First-principles data

Within r²SCAN+rVV10, K2Te3 in Pnma is found to have a unit cell volume (Z = 4) of 736.0 Å³ and a volume per atom of 36.80 Å³.